triclinic H₃NaNbO (P1̄, No. 2)
functional: r2SCAN meta-GGA
unit-cell volume (Z = 2): 138.6 Å³